DFT results

Compound; Symmetry; Theory; Heat of formation [eV/atom]
Ti2V2CN3; R-3m, no. 166; r²SCAN; -1.33